Computed values

compound; space group; case; lab value; method; remark; result
ErCo(CN)6; P63/mmc; -; -; DFT-r2SCAN; -; "maximum phonon frequency 2267 cm^-1; phonon band centre 592 cm^-1; first-moment Debye temperature 1135 K; maximum phonon gap 1604 cm^-1; ZPVE 110.0 meV atom⁻¹; constant-volume specific heat capacity at 298 K 0.623 J/g·K"
marcasite-type nickel diantimonide; -; -; formation enthalpy = -0.256 eV/atom (ε); DFT-r2SCAN; -; heat of formation -0.19 eV/atom
rhombohedral copper scandium oxide; -; O_i defect; -; r2SCAN with HSE06 band edges; -; "(+1/0) thermodynamic transition level above the valence band edge 0.65 eV; (+1/0) thermodynamic transition level below the conduction band edge 2.94 eV; (0/−1) thermodynamic transition level above the valence band edge 1.75 eV; (0/−1) thermodynamic transition level below the conduction band edge 1.84 eV; (−1/−2) thermodynamic transition level above the valence band edge 2.30 eV; (−1/−2) thermodynamic transition level below the conduction band edge 1.30 eV"
Ba3LaCd4; P4/mmm; -; -; DFT-r2SCAN; -; heat of formation -0.35 eV/atom
CaInSn; P6_3/mmc; -; -; DFT-r2SCAN; -; "bare intraband plasma frequency ħω_p 1.57 eV; lowest plasmon energy 12.10 eV; solar energy absorption of an opaque layer 46 %; visible light transmittance of a 10 nm film 14 %; spectral width of the indefinite-permittivity range 0.00 eV; mean ε2 over 800–2500 nm (interband only, no Drude term) 12"
PdPt8In2; Immm; -; -; DFT-r2SCAN; -; "ε2 at 3 eV excluding the intraband (Drude) term 12; ε2 at 5 eV excluding the intraband (Drude) term 5.3"
Pd4InGa3; R3; -; -; DFT-r2SCAN; -; "Ga 4s electron count per atom (filled states) 1.1; occupied Ga 4s band center relative to the Fermi level -6.63 eV; Ga 4p electron count per atom (filled states) 2.1; occupied Ga 4p band center relative to the Fermi level -3.74 eV"
CaVO(AsO4); P21; -; -; r2SCAN shifted to the HSE06 gap; -; "computed absorption threshold measured from the band-gap energy 0.10 eV; direct absorption onset at α = 10 μm⁻¹ 2.33 eV; direct absorption coefficient at 589 nm 0.00 per μm; ideal solar cell efficiency η (thickness L = 0.5 μm, direct absorption) 15.0 %"
BaSr2GaO; P4/mmm; -; -; r2SCAN+rVV10; -; magnetization M 0.00 μB/atom
Bi4Se3(0001)/Bi2TeO6(111); -; -; -; r2SCAN+rVV10; this method failed a lab check: work of separation; work of separation 0.71 J/m^2
C12H8Cl2FeO4S8; P-1; -; -; r2SCAN+rVV10; -; "hole effective mass at 9 degrees from the crystallographic a direction 0.32 m_e; effective hole mass along a direction 19 degrees from the crystallographic b axis 1.4 m_e; out-of-plane hole effective mass (⊥ ab) 14 m_e"
Sc3PtGaAl2Ge2; Amm2; -; -; DFT-r2SCAN; -; "stiffness matrix element C11 210 GPa; stiffness matrix element C12 73.1 GPa; stiffness matrix element C13 76.2 GPa; stiffness matrix element C22 188 GPa; stiffness matrix element C23 66.0 GPa; stiffness matrix element C33 179 GPa"
InSbSe; Pm; As_Se defect, site 1a at 0.6 0 0.86, in the growth that favours it most; -; r2SCAN+rVV10 with HSE06 band edges; -; "formation energy E_f of the defect with charge 0 for a Fermi level at the top of the valence band 1.06 eV; formation energy E_f of the defect with charge -1 for a Fermi level at the top of the valence band 1.18 eV"
C13H11N3O5; P2_1; -; -; r2SCAN+rVV10; -; heat of formation -0.18 eV/atom
Mn3Ni5; P4/mmm; -; -; DFT-r2SCAN; -; "maximum local moment m_max 3.58 μ_B; saturation magnetic polarisation Js 0.75 T; Fermi-level spin polarization magnitude 43 %; energetic preference for ferromagnetism over the lowest-lying alternative ordering -84 meV per magnetic atom"
C20H14O2; P-1; small hole polaron; -; r2SCAN+rVV10; -; "polaron self-trapping energy 0.09 eV; Et − Ev 0.31 eV; lattice distortion energy 0.22 eV"
ZrTe3; Cmcm; at 4.5 GPa; -; rev-vdW-DF2; -; N(E) within ~0.2 eV of EF 0.307 states/eV per atom
scheelite-type CsRuO4; I41/a; -; -; DFT-r2SCAN; "has imaginary modes; without LO-TO splitting"; highest Γ-point phonon frequency 912 cm^-1
CaCuO2; P4/mmm; -; -; DFT-r2SCAN; -; "unsigned quadrupole coupling constant (QCC) of Cu 2.21 MHz; highest ν_NQR(Cu) 1.10 MHz; Vzz(O) 11.6 ×10²¹ V/m²; (Vxx − Vyy)/Vzz at the O site 0.39; unsigned quadrupole coupling constant (QCC) of O 7.20 MHz; highest ν_NQR(O) 2.10 MHz"
Ba6Sn3Al2In; Cm; -; -; DFT-r2SCAN; -; computed band gap Eg 0.00 eV
Sn2(PO4)F; P21/c; -; -; r2SCAN+rVV10; -; "theoretical density 4.51 g/cm³; E_hull (compound itself excluded from the hull) 24 meV atom⁻¹; crystal binding energy relative to isolated atoms 4.93 eV/atom"
BaTi2O5; C2; Ba and Ti on each other's sites, charge: 0; -; DFT-r2SCAN; ends as another defect, in which an exchanged atom lies far from the site that it was given; close anti-site pair energy 3.91 eV
RbTlS; P3m1; (11-20) surface, 4.3 Å film; -; DFT-PBEsol; -; surface energy 0.23 J/m^2
LaY3As4; Cmmm; La_i[0] defect, 32-atom cell, from the pure elements; -; PET-OMAD-S (machine-learned potential); -; energy of formation 3.41 eV